Simulation summary

Calculations on kyawthuite (BiSbO4) (C2/c) with r²SCAN, harmonic yield a high-to-low edge ratio of the lowest-lying vibrational band gap at the r2SCAN level (1 if no gap opens) of 1.06, a r2SCAN ZPE of 65.4 meV atom⁻¹ and a vibrational entropy S_vib at 298 K (r2SCAN) of 126.0 J/(mol K).
Calculations on Fe3Ge2 (R-3m) with PBEsol+DMFT yield a γ of 82.30 mJ/(mol K²).
Calculations on La5AsSe4 (I4/mmm) with r²SCAN+rVV10 yield an energy above the hull (EAH) of 6 meV atom⁻¹, a cohesion energy of 5.71 eV atom⁻¹, a DOS at the Fermi level of 0.53 per eV per atom, a band value of the electronic specific heat coefficient of 12.6 mJ/(mol K²) and a crystal density of 6.36 g/cm³.
Calculations on In4Pt4K3 (I-43m) with a learned potential, harmonic, on a structure that the potential relaxed and DFT didn't yield a first phononic band gap edge ratio from a machine-learned interatomic potential (upper/lower, 1 when there is no gap) of 1.13, a zero-point energy from a machine-learned potential of 20.4 meV atom⁻¹ and a S_vib (298 K, MLIP) of 485 J/(mol K).
Calculations on a (10-10) slab of Zn3Co2Hf3 (P-62m) (5.8 Å slab) with PBEsol+DMFT yield a γ of 22.288 mJ/(mol K²).
With r²SCAN+rVV10, we obtain for CuS2F (C222_1) a Cv (T = 50 K) of 21.6 J/(mol K), a Cv (T = 100 K) of 50.0 J/(mol K), a Cv (T = 200 K) of 77.2 J/(mol K), a Cv (T = 298 K) of 87.2 J/(mol K), a Cv (T = 600 K) of 96.0 J/(mol K) and a Cv (T = 1000 K) of 98.4 J/(mol K).
Calculations on Ga2ZnCuCa (I-4m2) with r2SCAN yield an energy above the hull (EAH) of 41 meV atom⁻¹, a cohesion energy of 2.99 eV atom⁻¹, a DOS at the Fermi level of 0.39 per eV per atom, a band value of the electronic specific heat coefficient of 4.65 mJ/(mol K²) and a crystal density of 5.64 g/cm³.
With r²SCAN+rVV10, we obtain for amorphous Al53Si39B8 oxynitride with 34% N (remark: a learned potential made the glass) a vibrational entropy S_vib at 300 K of 1.47 k_B per atom and a vibrational zero-point energy of 102 meV atom⁻¹.